Calculations on MgSiO2(CO3) in P1 with r2SCAN+rVV10 yield a unit cell volume (Z = 10) of 871.2 Å³.